DFT results

crystal	space group	theory	result
rock-salt lead selenide	-	r²SCAN	volume of the unit cell 234.9 Å³; number of atoms in the cell 8
CMoNZr<sub>2</sub>	P4/nmm	r²SCAN	cell volume V 133.2 Å³; number of atoms in the cell 10
GeO<sub>8</sub>SiSn<sub>2</sub>	Cmm2	PBE	volume of the unit cell (24 atoms) 255.5 Å³; volume per atom 10.64 Å³
NbS<sub>4</sub>Ti	P2/m	r²SCAN	cell volume (6 atoms) 121.5 Å³
cubic K2TeCl6	Fm-3m	PET-OMAD-S (machine-learned potential)	unit cell volume 1029 Å³; number of atoms in the cell 36; volume per atom 28.57 Å³
HgPb<sub>3</sub>STe<sub>3</sub>	Pm	HSE06	unit-cell volume 305.2 Å³; number of atoms in the cell 8
Al<sub>4</sub>B<sub>4</sub>BaO<sub>14</sub>Pb	P-1	r²SCAN	unit cell volume (48 atoms) 619.2 Å³; volume per atom 12.90 Å³
BaGa<sub>2</sub>Ni	P2<sub>1</sub>/m	PET-OMat-S (machine-learned potential)	cell volume V 180.1 Å³; number of formula units Z 2